First-principles data

Q: What does SevenNet-0 (machine-learned potential) give for MoP2 (C2/m)?
A: The volume of the unit cell is 176.2 Å³ and the number of formula units Z is 4.

Task: estimate the r2SCAN+rVV10 result for rhombohedral CaMgAsI (R-3m, no. 166).
Answer: cell volume V (hexagonal axes, Z = 6) 701.8 Å³

Task: estimate the PET-MAD-S 1.6+D3(BJ) (machine-learned potential) result for rhombohedral Mg2HfGeO6 (R3, no. 146).
Answer: unit cell volume (hexagonal axes) 312.3 Å³ and number of formula units Z 3

Task: estimate the PET-OMat-S (machine-learned potential) result for triclinic InAl2GaP2Sb2 (P1, no. 1).
Answer: conventional cell volume 210.8 Å³, number of formula units Z 1 and volume per atom 26.36 Å³

Q: What does WC give for rhombohedral ordered Cd0.6Mg0.4Te (R3m, no. 160)?
A: The unit-cell volume (hexagonal axes, 30 atoms) is 1026 Å³.

Q: What does PBEsol give for monoclinic Mg2Cd4SeTe5 (Cm, no. 8)?
A: The unit cell volume is 788.0 Å³ and the number of atoms in the cell is 24.

Task: estimate the PBEsol result for Na3AgLi2Sb2 (P3m1).
Answer: cell volume V 186.4 Å³, number of formula units Z 1 and volume per atom 23.30 Å³

Q: What does SCAN give for hexagonal Zr6Ge2Al (P-62m, no. 189)?
A: The unit-cell volume is 184.7 Å³, the number of atoms in the cell is 9 and the volume per atom is 20.52 Å³.

Task: estimate the PET-MAD-S 1.6 (machine-learned potential) result for monoclinic Sn2Ge3Si3 (Cm, no. 8).
Answer: volume of the unit cell 392.5 Å³ and number of formula units Z 2

Q: What does PBE give for hexagonal TaWMoP3 (P-6, no. 174)?
A: The volume of the conventional unit cell (6 atoms) is 90.01 Å³.

Task: estimate the WC result for tetragonal MgAu2Se4 (I41/a, no. 88).
Answer: conventional cell volume (28 atoms) 619.8 Å³

Task: estimate the PET-OMAD-S (machine-learned potential) result for tetragonal NbCuZn2 (P4/mmm, no. 123).
Answer: volume of the conventional unit cell (4 atoms) 55.75 Å³

Task: estimate the r2SCAN+rVV10 result for MgSO4 (R-3).
Answer: conventional cell volume (hexagonal axes) 409.3 Å³ and number of formula units Z 6

Task: estimate the PBE+U result for orthorhombic Na2ScNiF7 (Imma, no. 74).
Answer: cell volume 599.7 Å³, number of atoms in the cell 44 and volume per atom 13.63 Å³

Q: What does PBEsol give for orthorhombic In4P2BiSb (Pmm2, no. 25)?
A: The conventional cell volume (8 atoms) is 241.8 Å³.

Task: estimate the r2SCAN+rVV10 result for orthorhombic Pb2SeBr2 (Pnma, no. 62).
Answer: unit-cell volume (Z = 4) 610.2 Å³

Q: What does r2SCAN give for olivine-type LiInGeO4?
A: The unit cell volume (28 atoms) is 326.8 Å³.

Q: What does SCAN give for pseudobrookite MgTi2O5?
A: The volume of the conventional unit cell is 360.3 Å³, the number of atoms in the cell is 32 and the volume per atom is 11.26 Å³.

Q: What does SevenNet-0 (machine-learned potential) give for cubic BaPbO3?
A: The volume of the unit cell (Z = 1) is 82.81 Å³.

Task: estimate the PBE result for rhombohedral Ti2CN (R-3m, no. 166).
Answer: cell volume V (hexagonal axes, Z = 3) 118.4 Å³

Task: estimate the MACE-MPA-0 (machine-learned potential) result for tetragonal Ru2Ga3 (I4/mmm, no. 139).
Answer: unit cell volume (10 atoms) 142.5 Å³

Q: What does r2SCAN give for monoclinic Rb2PtAs2 (P21/c, no. 14)?
A: The unit-cell volume is 396.8 Å³ and the number of atoms in the cell is 10.

Q: What does PBEsol give for rhombohedral KNdO2 (R-3m, no. 166)?
A: The volume of the unit cell (hexagonal axes) is 202.7 Å³ and the number of formula units Z is 3.

Task: estimate the rev-vdW-DF2 result for monoclinic GeBiSbTe4 (Pm, no. 6).
Answer: volume of the conventional unit cell 446.6 Å³ and number of formula units Z 2

Q: What does r2SCAN give for tetragonal Ba2Mn2Ni5ZnGe2As2 (I4/mmm, no. 139)?
A: The volume of the conventional unit cell is 521.9 Å³, the number of atoms in the cell is 28 and the volume per atom is 18.64 Å³.

Task: estimate the r2SCAN result for orthorhombic CsNa2AgO2 (Fmmm, no. 69).
Answer: unit-cell volume (Z = 4) 454.8 Å³

Task: estimate the PBEsol+D3 result for rhombohedral HgSiF6 (R-3, no. 148).
Answer: cell volume (hexagonal axes, Z = 3) 282.7 Å³

Q: What does LDA give for KMgP (P4/nmm)?
A: The volume of the conventional unit cell is 141.7 Å³ and the number of atoms in the cell is 6.

Task: estimate the r2SCAN result for rhombohedral MnPtTe (R3m, no. 160).
Answer: unit cell volume (hexagonal axes, 9 atoms) 188.7 Å³ and volume per atom 20.97 Å³

Task: estimate the r2SCAN result for Cd2V2O7 (P-1).
Answer: cell volume V (22 atoms) 281.6 Å³ and volume per atom 12.80 Å³

Q: What does BEEF-vdW give for orthorhombic SbSBr (Pnma, no. 62)?
A: The conventional cell volume is 367.6 Å³ and the number of atoms in the cell is 12.

Task: estimate the r2SCAN result for rock salt ScS (Fm-3m, no. 225).
Answer: cell volume V 141.3 Å³, number of formula units Z 4 and volume per atom 17.66 Å³